Simulation summary

Calculations on BaTa<sub>2</sub>O<sub>6</sub> in P6<sub>3</sub>/mcm, No. 193 with PBE yield a unit-cell volume (18 atoms) of 287.6 Å³ and a volume per atom of 15.98 Å³.